Calculated properties

Q: What does r2SCAN give for a dilute Br solute in HfNb3C4 [Pm-3m]?
A: The heat of solution of Br on C's site is 2.79 eV, the heat of solution of Br on C's site at saturation is 4.23 eV and the change of volume by one atom of Br on C's site is 17.9 Å³.